crystal & theory & remark & electron barrier height [eV] & hole barrier height [eV] \\
\hline
film of ReO$_3$ on AlGaSb$_2$ (001) & r²SCAN with HSE06 band edges & this method failed its lab check & 0.91 & -0.07 \\
Ta5B6 on GaP(001) & r²SCAN with HSE06 band edges & this method failed its lab check & 1.12 & 1.11 \\
BaSi on Si(111), with segregated La & r²SCAN with HSE06 band edges & this method failed its lab check & 0.48 & 0.64 \\
Pm$\bar{3}$n V$_3$Ge (110)/Fm$\bar{3}$m Mg$_2$Sn (110) interface & r²SCAN+rVV10 with HSE06 band edges & this method failed a lab check: a barrier's change between two metals on one substrate & 0.05 & -0.01 \\